First-principles data

According to r2SCAN, monoclinic Sn2Ge3Si3 (Pm) (under biaxial strain of -2.4% in the (001) plane) has a volume of 23.7 Å³ per atom.
At the r2SCAN level, hexagonal CaIn2 (P63/mmc) shows an electronic density of states near the Fermi level (within about 0.2 eV) of 0.121 states/eV per atom.